Calculated properties

Formula & Space group & Functional & Remark & Result \\
\hline
LiBaBi & No. 194 & r2SCAN meta-GGA & - & volume of the conventional unit cell (6 atoms) 201.0 Å³ \\
TaRh₄Zn₃ & No. 123 & r2SCAN meta-GGA & - & unit cell volume (8 atoms) 111.0 Å³ \\
TaNbC & No. 156 & DFT (PBE) & - & volume of the conventional unit cell 41.99 Å³; number of formula units Z 1 \\
BiNO₂F₆ & No. 65 & r2SCAN+D3(BJ) & doubtful: two programs disagree under rev-vdW-DF2 & unit cell volume (20 atoms) 272.0 Å³ \\
CoIrGeSi & Pmm2 & DFT (PBE) & - & cell volume V (4 atoms) 53.66 Å³ \\
GaV₄S₈ & No. 216 & revPBE & - & cell volume V (Z = 4) 945.9 Å³ \\
CeCoC₂ & No. 9 & SevenNet-0 (machine-learned potential) & - & cell volume V 203.0 Å³; number of atoms in the cell 16 \\
PtSe & R-3m & rev-vdW-DF2 & - & unit cell volume (hexagonal axes, 12 atoms) 252.2 Å³ \\
OsAlO4 & P21/c & DFT (PBEsol) & - & unit cell volume 117.6 Å³; number of atoms in the cell 12 \\
MgTiPd2 & Cmmm & r2SCAN meta-GGA & - & unit cell volume 253.5 Å³; number of atoms in the cell 16 \\
C₂₆H₂₆S₂ & No. 2 & HSE06+D3(BJ) & doubtful: the cell isn't fully relaxed & unit-cell volume 498.4 Å³; number of formula units Z 1; volume per atom 9.229 Å³ \\
PdSn & No. 198 & HSE06 hybrid DFT & - & cell volume V (8 atoms) 148.9 Å³; volume per atom 18.61 Å³ \\
CuAsSe & No. 164 & HSE06 hybrid DFT & - & unit-cell volume (Z = 2) 130.4 Å³ \\
Zr₅Sb₄ & No. 193 & r2SCAN meta-GGA & - & cell volume V (Z = 2) 401.0 Å³; volume per atom 22.28 Å³ \\
Ag4InBi & F-43m & r2SCAN+SOC & - & conventional cell volume 504.8 Å³; number of formula units Z 4 \\
Ti₃Co₃GeSi₂ & No. 189 & PET-OMat-S (machine-learned potential) & - & volume of the unit cell (9 atoms) 119.5 Å³; volume per atom 13.28 Å³ \\